Computed values

Tc3Zr deposited on amorphous HfSiO4; DFT-r2SCAN (remark: a learned potential made the glass; this method failed a lab check: effective work function on HfO₂); effective work function: 4.239 eV
InSb/Hg0.375Mg0.625S0.0625Te0.9375 on InSb(110); HSE06 + SOC; hole barrier from the first layer into the second: 0.904 eV; calculated first layer's gap: 0.077 eV; calculated second layer's gap: 1.328 eV
ZnTiF6 (zinc fluorotitanate) in R-3, No. 148, T = 300 K; DFT-r2SCAN; lattice thermal conductivity (a): 3.2 W/(m K); lattice thermal conductivity (b): 3.2 W/(m K); lattice thermal conductivity (c): 4.3 W/(m K)
Cr2CoGe in F-43m, No. 216; DFT-r2SCAN; formation energy: 0.00 eV per atom
C2H20CdN6O12S2 in P-1; r2SCAN+rVV10; electrons per atom (filled shells, N 2p): 4.2; band centre from the valence band top (filled shells, N 2p): -4.81 eV; electrons per atom (filled shells, H 1s): 0.4; band centre from the valence band top (filled shells, H 1s): -7.23 eV; electrons per atom (filled shells, S 3p): 1.2; band centre from the valence band top (filled shells, S 3p): -5.90 eV
Al2W3O12 in Pbcn; DFT-r2SCAN; energy above hull: 12 meV/atom; cohesive energy: 6.43 eV/atom; density: 5.06 g/cm³; formation energy with spin-orbit coupling: -2.585 eV/atom; vs measured: density = 5080 kg/m³
Nb2MoSn in P4_2/mmc, No. 131; DFT-r2SCAN; phonon energy below which half of the resistivity at 77 K lies: 19 meV
ZnZrN2 in R-3m, No. 166, (10-17)-oriented surface; DFT-r2SCAN; surface energy: 1.21 J/m²
Na2Mg2(C2O4)3·2H2O in P21/c; r2SCAN+rVV10; distance to the next valence band: 0.00 eV
Ti5Ge3O in P6_3/mcm, No. 193; DFT-r2SCAN; compliances at 0 K (S11 + S12): 2.64 1/TPa; compliances at 0 K (S13): -0.70 1/TPa; compliances at 0 K (S33): 3.89 1/TPa
AgNiF4 in Cmmm, No. 65; r2SCAN+U; formation energy: -1.76 eV per atom
CaO2 (calcium dioxide) in C2/c, No. 15, N atom occupying an O lattice site, μ_i fixed by the host's decomposition phases; r2SCAN with HSE06 band edges; formation energy with Fermi level in mid gap: 3.58 eV
Sc2Ir5B4 in Fmmm, No. 69; DFT-r2SCAN; permittivity at 633 nm (ε1): 13; permittivity at 633 nm (ε2): 25
KFeCl4 in P21/c, (001) surface, 4.9 Å film; DFT-r2SCAN; magnetic moment: 0.83 μB per atom
4H-SiC in P63mc, F on C's site next to P on Si's site; DFT-HSE06 (remark: shallow levels aren't counted); highest stable charge: 3 e; lowest stable charge: 0 e
Al2O3 (aluminum(III) oxide) in C2/c, No. 15; DFT-r2SCAN; hole mass (at 8° from the normal to the bc plane): 7.8 m_e; hole mass (at 8° from c): 9.7 m_e; hole mass (along b): 11 m_e
Sb4As3 in R-3m; DFT-HSE06; calculated band gap: 0.00 eV
film of monoclinic Al2O3(100) on LaLuO3(100); r2SCAN+rVV10; work of separation: 1.28 J/m²; shortest distance across: 1.86 Å; interface dipole: 1.03 eV
Zn2LaPtGa in I4mm, No. 107; DFT-PBEsol; resistivity times mean free path, ρλ (along c): 12.45 10⁻¹⁶ Ω m²
film of TiC(100) on V(100); r2SCAN+rVV10; work of separation: 4.74 J/m²; shortest distance across: 2.00 Å; contact potential: 0.662 eV
NiGeF6 in P-31c, No. 163, T = 300 K; r2SCAN+U; median free path (heat carriers): 36 nm; median speed (heat carriers): 2.8 km/s; median lifetime (heat carriers): 11 ps
Mg2GeO4 in Fd-3m; DFT-r2SCAN; energy above hull: 0.0 meV/atom; cohesive energy: 5.23 eV/atom; density: 4.39 g/cm³; vs measured: density = 4.389 g/cm³ (spinel, single crystal, 298 K)
CaCu2Al in R-3m, No. 166; DFT-r2SCAN; bulk modulus: 79 GPa
HfZrW4 in F-43m; DFT-HSE06; formation energy: -0.14 eV per atom
Ni2CrSnO6 in R3, No. 146; DFT-HSE06; sizes of the largest moments within atomic spheres (Cr): 2.36 μB; sizes of the largest moments within atomic spheres (Ni): 1.53 μB
Sc3ZrN4 in Cmmm; G₀W₀@r2SCAN; lifetime of electrons at 2 eV by G0W0: 6.5 fs; inelastic mean free path of electrons at 2 eV by G0W0: 4.8 nm; inelastic mean free path of electrons at 5 eV by G0W0: 1.0 nm
Pb7Se3Te4 in R-3m, No. 166, R-3m ordered phase, 29% dissimilar pairs; DFT-r2SCAN; calculated band gap: 0.89 eV
Gd2WO6 in P212121, Gd migration by the interstitial mechanism, charge: 3, path: the easiest; HSE06 on a learned potential's paths; migration barrier: 0.52 eV
Na7Cd2 in P-3m1, No. 164, (10-16)-oriented surface; r2SCAN+rVV10; work function: 2.77 eV
Pt5Se6Te4 in P3m1, at 1 GPa; r2SCAN+D3(BJ); lowest optical phonon at the zone centre (negative if imaginary): 24.02 cm⁻¹
LiAgRhF6 in P-31c, No. 163; DFT-r2SCAN; resistivity times mean free path along worst axis: 70.8 ×10⁻¹⁶ Ω m²; spin polarisation of current: -100 %
MgHfRhIr in F-43m, No. 216; DFT-r2SCAN; calculated band gap: 0.00 eV